DFT results

CuBiO₂ (C2/m); HSE06 hybrid DFT (remark: doubtful: two programs disagree under PBEsol); mean distance from Cu to its 2 nearest neighbours: 1.819 Å